Computed values

AgMg2AlTe4 (space group I-42m) (at 300 K) was studied in r²SCAN+rVV10, where its lattice thermal conductivity along the a axis equals 2.8 W/(m K), its lattice thermal conductivity along the b axis equals 2.8 W/(m K) and its κ_lat (c axis) equals 2.7 W/(m K).